Calculated properties

PtAg3 (space group P6_3/mmc, No. 194) by PET-OMAD-S (machine-learned potential) → unit cell volume (8 atoms) 129.0 Å³
YScGa2O6 (space group P-3m1, No. 164) by r²SCAN → unit cell volume (10 atoms) 117.3 Å³, volume per atom 11.73 Å³